DFT results

LaZn3As3 (Pnma, orthorhombic) / Boltzmann equation in r2SCAN+rVV10 / coherence fraction κC/(κP + κC) at 300 K in vdW-corrected r2SCAN: 11.68 % / highest-to-lowest directional ratio of lattice thermal conductivity κl at 300 K obtained by solving the BTE with r2SCAN force constants: 2.26 / κ_lat along the lowest-conductivity axis (T = 300 K, BTE, r²SCAN): 1.41 W/m-K / r2SCAN+vdW average phonon linewidth-to-frequency ratio at 300 K: 2.5 % / average κL at 300 K (BTE, r2SCAN): 2.11 W/m-K